Calculated properties

Rb2Pt3CmS6 (space group Fmmm, #69) by r2SCAN+rVV10 => Rb 4p orbital occupancy per atom 6.0, Rb 4p-band center vs. E_F (occupied states) -10.58 eV, Pt 5d orbital occupancy per atom 8.6, Pt 5d-band center vs. E_F (occupied states) -2.76 eV, Cm 6d orbital occupancy per atom 2.1, Cm 5f orbital occupancy per atom 7.1
HoPt4In (space group F-43m) by DFT-r2SCAN => In 5p orbital occupancy per atom 1.9, In 5p-band center vs. E_F (occupied states) -4.29 eV
VGaAl (space group I4/mmm) by DFT-r2SCAN => V 3d orbital occupancy per atom 4.0, V 3d-band center vs. E_F (occupied states) -1.63 eV, Ga 4s orbital occupancy per atom 1.1, Ga 4s-band center vs. E_F (occupied states) -6.96 eV, Ga 4p orbital occupancy per atom 2.4, Ga 4p-band center vs. E_F (occupied states) -3.29 eV
scandium manganese iridium boride Sc2MnIr5B2 (space group P4/mbm, #127) by DFT-r2SCAN => Sc 3d orbital occupancy per atom 1.8, Sc 3d-band center vs. E_F (occupied states) -3.10 eV, Mn 3d orbital occupancy per atom 5.5, Mn 3d-band center vs. E_F (occupied states) -2.87 eV, Ir 5d orbital occupancy per atom 7.9, Ir 5d-band center vs. E_F (occupied states) -3.61 eV